Calculated properties

HSE06+D3 gives Zr2BrCl3I4 (P1) a volume of the conventional unit cell of 376.7 Å³, a number of formula units Z of 1 and a volume per atom of 37.67 Å³.
PBE0 gives Sr3Sm2Zr4F28 (Cm) a volume of the conventional unit cell (74 atoms) of 1516 Å³.
DFT-PBEsol gives InSbSe3 (Pnma) a volume of the conventional unit cell (20 atoms) of 529.6 Å³.
DFT-PBEsol predicts that enargite-type Cu3PS4 has a volume of the conventional unit cell of 267.5 Å³, a number of atoms in the cell of 16 and a volume per atom of 16.72 Å³.